Nb₅Se₂ [I4/mmm] was studied in optB86b-vdW, where its E_exf equals 33.6 meV/Å^2, its single-layer E_vac − E_VBM (E_vac − EF for a metal) equals 4.22 eV, its total magnetic moment per area of an isolated single layer equals 0 μB per nm², its theoretical band gap shift of the free-standing single layer relative to the bulk equals 0.00 eV and its vacuum level offset ΔE_vac between the two sides of an isolated layer equals 0.00 eV.
1T-titanium ditelluride [P3̄m1] was studied in r²SCAN+rVV10, where its E_exf equals 21.8 meV/Å^2 and its exfoliation energy E_exf (dispersion term omitted) equals 6.05 meV/Å^2.
Mg2Ga2S5 [P-3m1] was studied in r²SCAN+rVV10, where its E_exf equals 16.1 meV/Å^2, its exfoliation energy equals 21 meV per atom, its ionization potential of the 2D sheet equals 5.76 eV, its electron affinity (EA) of a single layer equals 3.82 eV and its layer thickness z_max − z_min from atomic coordinates equals 12.05 Å.
HfZr₂S₆ [C2/m] was studied in r²SCAN+rVV10, where its E_exf equals 18.0 meV/Å^2, its exfoliation energy equals 69 meV per atom and its ionization potential of the 2D sheet equals 6.76 eV.